Crystal; Symmetry; Method; Result
Ti2Pd2Cu3; C2/m; r2SCAN; "unscreened Drude plasma energy 3.30 eV; minimum unscreened ħω_p over polarizations 2.03 eV; lowest plasmon energy 11.93 eV; solar absorptance at zero transmittance 47 %; T_vis of a 10 nm film 21 %; hyperbolic bandwidth 0.00 eV"
PdK2BrF3; Amm2, no. 38; r2SCAN; "electron density-of-states effective mass 2.3 m_0; effective conduction band density of states (300 K) 8.6e+19 cm⁻³; splitting between the lowest and second-lowest conduction bands 3.53 eV; valence-band hole effective mass 1.8 m_0; mh* (DOS) 6.7 m_0; effective density of states for holes at T = 300 K 4.4e+20 cm⁻³"
Pt4Cu; I4/mmm; optB88-vdW; density of states N(E) averaged over approximately EF ± 0.2 eV 1.636 states/eV per atom
CuAu3; I4/mmm; r2SCAN; "imaginary dielectric function ε2 (interband only) at 3 eV 7.7; imaginary dielectric function ε2 (interband only) at 5 eV 4.7"